Simulation summary

## CrRh5 [P4/mmm]
DFT-PBEsol results
conventional cell volume (6 atoms): 78.86 Å³
volume per atom: 13.14 Å³

## PtNiB2 [Pmn21]
DFT-PBEsol results
unit cell volume: 76.01 Å³
number of atoms in the cell: 8

## Pd₅Ni [Cmmm]
DFT-r2SCAN results
conventional cell volume: 173.0 Å³
number of atoms in the cell: 12

## C₂₀H₁₄MnO₁₀ [P-1]
r²SCAN+rVV10 results
unit cell volume (45 atoms): 419.9 Å³
volume per atom: 9.330 Å³

## PbS2 [P-3m1]
r²SCAN+rVV10 results
unit cell volume: 72.84 Å³
number of atoms in the cell: 3

## ThHoAsSe [R3m]
DFT-r2SCAN results
conventional cell volume (hexagonal axes, 12 atoms): 303.1 Å³

## Al₆Mn₂YLa [Fm-3m]
PET-OMat-S (machine-learned potential) results
volume of the unit cell: 773.2 Å³
number of formula units Z: 4

## Sb [Fm-3m]
revPBE results
conventional cell volume (4 atoms): 111.2 Å³

## VPd [Pmma]
DFT-PBEsol results
unit cell volume: 54.56 Å³
number of formula units Z: 2

## TlK₂PBr₆ [R-3]
MACE-MPA-0 (machine-learned potential) results
volume of the unit cell (hexagonal axes, 30 atoms): 1113 Å³

## Al₂PSb [R3m]
PET-MAD-S 1.6 (machine-learned potential) results
cell volume (hexagonal axes): 594.4 Å³
number of formula units Z: 6

## Pt₅PdCa₈ [I-4]
DFT-r2SCAN results
cell volume V: 666.4 Å³
number of formula units Z: 2